DFT results

SevenNet-l3i5 (machine-learned potential) gives rock-salt PbTe in Fm-3m a unit cell volume of 283.3 Å³ and a number of atoms in the cell of 8.